{"formula": "Cu8In2Sb", "sg": "#12", "xc": "r²SCAN", "remark": "doubtful: it includes the strain energy of another functional's geometry", "ΔE_f [eV per atom]": 0.11}
{"formula": "Pt2RuAl4", "sg": "R3m", "xc": "HSE", "remark": "doubtful: it includes the strain energy of another functional's geometry", "ΔE_f [eV per atom]": -0.48}
{"formula": "Zr4AlC2Sb", "sg": "#187", "xc": "LDA", "remark": "doubtful: it includes the strain energy of another functional's geometry", "ΔE_f [eV per atom]": -0.82}
{"formula": "La3Y3In2GaGe3", "sg": "C2", "xc": "GGA-PBEsol", "ΔE_f [eV per atom]": -0.71}